DFT results

Task: estimate the DFT-HSE06 result for orthorhombic Y2TiO5.
Answer: volume of the unit cell 426.2 Å³ and number of formula units Z 4

Task: estimate the r²SCAN+rVV10 result for CdAlSbTe (R3m).
Answer: volume of the unit cell (hexagonal axes, Z = 3) 378.7 Å³

Q: What does DFT-PBEsol give for TaAsSe (Pbcm)?
A: The volume of the unit cell (Z = 4) is 225.7 Å³ and the volume per atom is 18.81 Å³.

Q: What does DFT-PBE give for SnZn2S3 (I4/mmm)?
A: The volume of the unit cell is 234.6 Å³ and the number of formula units Z is 2.

Q: What does DFT-r2SCAN give for MgPd3Sb2 (C2/m)?
A: The volume of the unit cell (36 atoms) is 690.5 Å³ and the volume per atom is 19.18 Å³.

Task: estimate the DFT-r2SCAN result for Rh7Sn (Fm-3m).
Answer: volume of the unit cell (Z = 4) 460.2 Å³

Q: What does DFT-HSE06 give for Sn3Ge4C3 (Cm)?
A: The volume of the unit cell (20 atoms) is 354.0 Å³.

Task: estimate the MACE-MPA-0 (machine-learned potential) result for Ir5Ni (Amm2).
Answer: volume of the unit cell 167.5 Å³, number of formula units Z 2 and volume per atom 13.96 Å³

Q: What does r²SCAN+D3(BJ) give for Rb2TiBr2Cl4 (I4/mmm)?
A: The volume of the unit cell (Z = 2) is 512.0 Å³.

Task: estimate the PET-OMat-S (machine-learned potential) result for Mn2Fe3Co3 (R-3m).
Answer: volume of the unit cell (hexagonal axes) 274.7 Å³ and number of formula units Z 3

Task: estimate the DFT-HSE06 result for Ba5Zn2(BO3)4F2 (C2/c).
Answer: volume of the unit cell (100 atoms) 1465 Å³

Q: What does DFT-PBE give for rhombohedral PrAlO3?
A: The volume of the unit cell (hexagonal axes) is 330.9 Å³ and the number of formula units Z is 6.

Task: estimate the HSEsol result for BaPb26Se27 (Fm-3m).
Answer: volume of the unit cell (216 atoms) 6171 Å³

Task: estimate the DFT-PBE result for In2Ga2AlSb5 (R3m).
Answer: volume of the unit cell (hexagonal axes, 30 atoms) 978.8 Å³ and volume per atom 32.63 Å³

Q: What does r²SCAN+rVV10 give for B3AsSe2 (R3m)?
A: The volume of the unit cell (hexagonal axes) is 276.5 Å³ and the number of atoms in the cell is 18.

Q: What does SevenNet-l3i5 (machine-learned potential) give for CsInBr3 (P-1)?
A: The volume of the unit cell is 463.6 Å³, the number of formula units Z is 2 and the volume per atom is 46.36 Å³.